| formula | space group | theory | result |
|---|---|---|---|
| orthorhombic ordered Cd0.5Zn0.5S | Pmn21 | r²SCAN+rVV10 | unit cell volume (8 atoms) 176.0 Å³ |
| anticotunnite sodium sulfide | - | r²SCAN+D3(BJ)-ATM | conventional cell volume 247.6 Å³; number of formula units Z 4; volume per atom 20.63 Å³ |
| Cu2InGaO4 | P2/m | MACE-MPA-0 (machine-learned potential) | cell volume V 103.2 Å³; number of atoms in the cell 8; volume per atom 12.90 Å³ |
| monoclinic Mg2Cd2Hg2TeS5 | C2 | DFT (PBEsol) | volume of the unit cell 615.0 Å³; number of formula units Z 2 |
| trigonal cesium scandium cadmium chloride CsScCdCl6 | P312 | hybrid DFT (HSE06) | unit cell volume 306.8 Å³; number of atoms in the cell 9; volume per atom 34.09 Å³ |
| orthorhombic scandium cobalt iridium boride ScCoIr2B2 | Cccm | PET-OMat-S (machine-learned potential) | cell volume (24 atoms) 293.6 Å³ |
| monoclinic copper tantalum niobium oxide Cu13Ta6Nb6O36 | C2/m | DFT (r2SCAN) | conventional cell volume 1678 Å³; number of atoms in the cell 122 |
| trigonal manganese rhodium arsenide Mn2Rh3As | P-3m1 | DFT (r2SCAN) | volume of the unit cell 168.6 Å³; number of formula units Z 2; volume per atom 14.05 Å³ |
| orthorhombic ordered KAu4Sn0.5Ge1.5 | Fmm2 | PET-OMAD-S (machine-learned potential) | unit-cell volume (56 atoms) 1207 Å³ |
| orthorhombic CsGeB3O7 | Pna21 | DFT (PBEsol) | unit cell volume (48 atoms) 661.4 Å³ |
| FePt2Cu | Pmmm | DFT (r2SCAN) | cell volume V (Z = 1) 54.76 Å³ |
| Ag2Ni2TiO5 | Pm | r²SCAN+U | unit cell volume 235.6 Å³; number of formula units Z 2 |